Computed values

tetragonal TlInNpCl6 (space group P42nm, no. 102), 237Np nuclear gamma resonance (NGR) spectrum | DFT-r2SCAN | Np isomer shift relative to NpAl2 -3 mm/s
In6WO12 (space group R-3), -1.5% biaxial strain in the (0001) plane | B3LYP | computed minimum direct band gap 4.117 eV
tetragonal KHgF (space group P4/nmm, no. 129) | PET-MAD-S 1.6 (machine-learned potential) | lowest ω_opt(Γ) (< 0 if imaginary) 16.80 cm-1
Sr3PdGa10O20 (space group C2/m) | DFT-r2SCAN | density of states effective mass for electrons 21 m0 | N_C (300 K) 2.4e+21 per cm³ | energy separation between the two lowest conduction bands 0.21 eV | effective mass (holes) 3.9 m0 | DOS effective mass m*_DOS (holes) 6.4 m0 | effective DOS N_v (T = 300 K) 4e+20 per cm³
Be2SnGeP4 (space group I-4), electrons | r2SCAN with spin–orbit coupling | peak thermoelectric power factor per relaxation time at room temperature for a thermopower magnitude of 100 μV/K or more 5.9 ×10¹⁰ W/(m K² s) | peak thermoelectric power factor per relaxation time at 600 K for a thermopower magnitude of 100 μV/K or more 25 ×10¹⁰ W/(m K² s)
cubic Pd3VTe4 (space group P-43m, no. 215) | r2SCAN+rVV10 | 4d-projected electron count per Pd site in the occupied bands 9.3 | occupied Pd 4d band center relative to the Fermi level -3.24 eV | 3d-projected electron count per V site in the occupied bands 3.9 | occupied V 3d band center relative to the Fermi level -1.56 eV | 5s-projected electron count per Te site in the occupied bands 1.8 | occupied Te 5s band center relative to the Fermi level -11.66 eV
triclinic CsPu(SO4)2 (space group P-1, no. 2) | r2SCAN shifted to the HSE06 gap | direct absorption onset at α = 1 μm⁻¹ 6.42 eV | computed excess of the optical onset over the energy gap 2.63 eV | direct absorption onset at α = 10 μm⁻¹ 6.68 eV | direct absorption coefficient at 589 nm 0.00 per μm | theoretical maximum power conversion efficiency of a 0.5 μm thick solar cell from direct absorption 0.0 %
monoclinic KCoBr2F (space group P21/m, no. 11) | r2SCAN+U+rVV10 | E_above_hull 49 meV/atom | ρ_calc 3.95 g/cc